Cd2Si2As3P (#5); DFT-r2SCAN; occupation n_4d per Cd atom 10; occupied Cd 4d band centre relative to the VBM -8.48 eV; occupation n_3p per Si atom 2.4; occupation n_4s per As atom 1.6; occupied As 4s band centre relative to the VBM -10.83 eV; occupation n_4p per As atom 4.0
olivine-type NaEuGeO4; DFT-r2SCAN; occupation n_5d per Eu atom 1.1; occupied Eu 5d band centre relative to the VBM -2.86 eV; occupation n_4f per Eu atom 6.2; occupied Eu 4f band centre relative to the VBM -0.95 eV; occupation n_4s per Ge atom 0.6; occupied Ge 4s band centre relative to the VBM -6.69 eV
Sr4RhTi3O12 (#12); DFT-r2SCAN; occupation n_4d per Rh atom 6.9; occupied Rh 4d band centre relative to E_F -3.61 eV; occupation n_3d per Ti atom 2.0; occupied Ti 3d band centre relative to E_F -3.96 eV; occupation n_2p per O atom 5.0; occupied O 2p band centre relative to E_F -3.03 eV
CsCu2NbTe4 (Pna21); r2SCAN+rVV10; occupation n_5s per Te atom 1.8; occupied Te 5s band centre relative to the VBM -11.03 eV; occupation n_5p per Te atom 4.5; occupied Te 5p band centre relative to the VBM -2.51 eV
TiCrGaC (P-3m1); DFT-r2SCAN; occupation n_4p per Ga atom 2.3; occupied Ga 4p band centre relative to E_F -2.85 eV; occupation n_2p per C atom 3.3; occupied C 2p band centre relative to E_F -3.93 eV
MnTiTe4 (P2/m); r2SCAN+rVV10; occupation n_5p per Te atom 4.4; occupied Te 5p band centre relative to E_F -2.70 eV
Rb4YPu3O12 (#71); r2SCAN+U; occupation n_5f per Pu atom 4.7; occupied Pu 5f band centre relative to the VBM -1.88 eV; occupation n_2p per O atom 4.7; occupied O 2p band centre relative to the VBM -2.36 eV
strontium stannate (#14); DFT-r2SCAN; occupation n_5s per Sn atom 0.7; occupied Sn 5s band centre relative to the VBM -5.85 eV; occupation n_5p per Sn atom 0.9; occupied Sn 5p band centre relative to the VBM -3.15 eV; occupation n_2p per O atom 5.1; occupied O 2p band centre relative to the VBM -1.53 eV
In2Se5 (C2/m); r2SCAN+rVV10; occupation n_5s per In atom 1.0; occupied In 5s band centre relative to the VBM -5.95 eV; occupation n_5p per In atom 1.6; occupation n_4p per Se atom 4.3; occupied Se 4p band centre relative to the VBM -2.54 eV
Ba2UN3 (#67); DFT-r2SCAN; occupation n_2p per N atom 4.0; occupied N 2p band centre relative to the VBM -2.80 eV
Zn2Ga (Fd-3m); DFT-r2SCAN; occupation n_3d per Zn atom 10; occupied Zn 3d band centre relative to E_F -8.11 eV; occupation n_4s per Ga atom 1.6; occupied Ga 4s band centre relative to E_F -5.49 eV; occupation n_4p per Ga atom 2.6; occupied Ga 4p band centre relative to E_F -4.03 eV
C15H17NO2 (#2); r2SCAN+rVV10; occupation n_2p per C atom 2.8; occupied C 2p band centre relative to the VBM -5.25 eV; occupation n_1s per H atom 0.7; occupied H 1s band centre relative to the VBM -5.79 eV; occupation n_2p per O atom 4.7; occupied O 2p band centre relative to the VBM -3.99 eV
La2In5Ge (#55); DFT-r2SCAN; occupation n_5p per In atom 1.8; occupied In 5p band centre relative to E_F -2.65 eV; occupation n_4s per Ge atom 1.5; occupied Ge 4s band centre relative to E_F -7.84 eV; occupation n_4p per Ge atom 2.5; occupied Ge 4p band centre relative to E_F -2.03 eV
FeOsTe4 (#10); DFT-r2SCAN; occupation n_3d per Fe atom 7.1; occupied Fe 3d band centre relative to the VBM -1.39 eV; occupation n_5d per Os atom 7.3; occupied Os 5d band centre relative to the VBM -2.39 eV; occupation n_5s per Te atom 1.8; occupied Te 5s band centre relative to the VBM -12.05 eV
La2Pt15Au2 (#166); DFT-r2SCAN; occupation n_5d per Au atom 9.7; occupied Au 5d band centre relative to E_F -4.14 eV
K3LuP2 (#72); r2SCAN+rVV10; occupation n_3p per K atom 6.0; occupied K 3p band centre relative to the VBM -14.57 eV; occupation n_5d per Lu atom 2.0; occupation n_4f per Lu atom 14; occupied Lu 4f band centre relative to the VBM -3.96 eV; occupation n_3p per P atom 4.4